Calculated properties

compound & space group & method & result \\
\hline
tetragonal HfRhCu$_{2}$ & No. 123 & r2SCAN & bulk modulus B$_{0}$ 176 GPa \\
Ti2Mn3Al & P63/mmc & r²SCAN + SOC & Ti orbital moment for magnetization along [110] -0.007 μB; orbital moment per Ti atom (M ∥ c) -0.007 μB \\